DFT results

At the r²SCAN, harmonic level, AuLaGe (P6_3mc) (element: Au) shows a lowest optical phonon at Γ (negative if imaginary) by r2SCAN of 64 cm⁻¹, a highest phonon at Γ without the LO shift by r2SCAN of 183 cm⁻¹, a lowest phonon among the waves that double the cell (negative if imaginary) by r2SCAN of 40 cm⁻¹, a most imaginary phonon (negative, or 0 if there is none) by r2SCAN of 0 cm⁻¹, a top of the phonon spectrum by r2SCAN of 211 cm⁻¹ and a mean phonon frequency by r2SCAN of 108 cm⁻¹. At the DFT-r2SCAN level, Zn2IrSc3 (Cmmm) shows a computed band gap with spin-orbit coupling of 0.00 eV.